First-principles data

crystal	space group	system	theory	remark	result
ZnSc2Zr	P4/mmm	-	r2SCAN meta-GGA	-	V/N 21.3 A^3/atom
Pr3NS3	Pnma	(001) surface, ending in S over S, Pr, Pr, Pr, NS, NS, Pr, Pr, Pr, S, S, S, S and 2 Pr, from the bulk band edges	HSE06 hybrid DFT	4f levels left out	E_vac − E_CBM 3.97 eV
Ni3Cr2V(PO4)6	R3	-	r2SCAN+U	-	N_3d(EF) of Ni in states/(eV·Ni atom) 0.71; N_3d(EF) of Cr in states/(eV·Cr atom) 0.12; N_3d(EF) of V in states/(eV·V atom) 0.027; N_3p(EF) of P in states/(eV·P atom) 0.006; N_2p(EF) of O in states/(eV·O atom) 0.24
Ti3Sn	Pm-3m	+1.6% biaxial strain in the (001) plane, other dimensions held	r2SCAN+SOC	-	Fermi velocity averaged over the Fermi surface 1.783 10⁵ m/s; strain energy 7.166 meV atom⁻¹; mean in-plane stress σ∥ (positive = tensile) 3.786 GPa
Ag2ZnFeO4	P2/m	-	HSE06 hybrid DFT	-	calculated VBM–CBM gap 0.00 eV
Ru3Al2Si3	P-1	-	r2SCAN meta-GGA	-	average net Bader charge per Ru atom -1.73 e; average net Bader charge per Al atom 1.96 e; average net Bader charge per Si atom 0.42 e
MgAs2	I4_122	Sn incorporated on the As sublattice (Sn_{As})	HSE06 hybrid DFT	-	(+3/+1) level relative to the valence band maximum 0.26 eV; (+3/+1) level's depth below the conduction band minimum 1.22 eV; (+1/0) level relative to the valence band maximum 0.52 eV; (+1/0) level's depth below the conduction band minimum 0.97 eV; (0/-1) level relative to the valence band maximum 0.75 eV; (0/-1) level's depth below the conduction band minimum 0.74 eV
V6WAl	Amm2	-	r2SCAN meta-GGA	-	enthalpy of formation -0.12 eV atom⁻¹
LaZrTaN3	P21/m	-	r2SCAN meta-GGA	-	CIELAB lightness L* 65; CIELAB red-green coordinate a* 1; b* (CIELAB color) -1; CIELAB chroma C* 1
LaPO4	P6222	at 300 K	r2SCAN meta-GGA	-	a-axis lattice thermal conductivity of a single 100 nm grain 2.5 W m⁻¹ K⁻¹; lattice thermal conductivity along the b axis within a single 100 nm grain 2.5 W m⁻¹ K⁻¹; lattice thermal conductivity along the c axis within a single 100 nm grain 4.2 W m⁻¹ K⁻¹
TlPuSn2Br8	P-1	-	r2SCAN+U	-	convex hull distance ΔE_hull 45 meV atom⁻¹; density 4.87 g cm⁻³
Y5MgSe6	C2/m	-	r2SCAN meta-GGA	-	T_vis of a 10 nm film 77 %; width of the hyperbolic region 0.00 eV; mean imaginary part of the interband dielectric function from 800 to 2500 nm 30